Computed values

crystal; symmetry; theory; result
Cu₃SbTe₄; Pm-3m; PET-OMat-S (machine-learned potential); "cell volume 190.6 Å³; number of atoms in the cell 8"
potassium tetracyanomercurate; Fd-3m; PBE+D3; "unit cell volume 2115 Å³; number of atoms in the cell 88"
ZrZn₂O₄; Imma; PBEsol; unit cell volume (Z = 4) 330.4 Å³
PdNi₂Pt₂; Cm; EAM (force field); "conventional cell volume (Z = 2) 131.8 Å³; volume per atom 13.18 Å³"
SbTeO; I4/mmm; PBEsol; "volume of the conventional unit cell 259.6 Å³; number of atoms in the cell 12"
Zn₄SSe₂Te; I-42m; MACE-MPA-0 (machine-learned potential); volume of the conventional unit cell (16 atoms) 386.5 Å³
Hg₅SeTe₄; R3m; PBEsol; "cell volume V (hexagonal axes) 1004 Å³; number of formula units Z 3"
Na2CdSnS4; I-4; r²SCAN; unit cell volume (Z = 2) 427.5 Å³
CsBrCl4; P-1; r²SCAN; "unit cell volume (12 atoms) 399.6 Å³; volume per atom 33.30 Å³"
NiZnYGe₂; I-4m2; PET-OMat-S (machine-learned potential); "volume of the conventional unit cell (10 atoms) 171.1 Å³; volume per atom 17.11 Å³"
Rb₂NbI₆O₁₈; R-3; r²SCAN; cell volume (hexagonal axes, 81 atoms) 1340 Å³
SnMnCo₂; Fm-3m; r²SCAN; volume of the unit cell (Z = 4) 210.7 Å³
CsCl-type NbRu; -; r²SCAN+rVV10; "unit cell volume 31.70 Å³; number of atoms in the cell 2; volume per atom 15.85 Å³"
CaVRh2; P4/mmm; r²SCAN; "volume of the conventional unit cell (4 atoms) 66.28 Å³; volume per atom 16.57 Å³"
C3NI; P21/m; r²SCAN+rVV10; conventional cell volume (10 atoms) 205.3 Å³
NiZrTi; I4mm; SevenNet-0 (machine-learned potential); volume of the unit cell (Z = 2) 100.8 Å³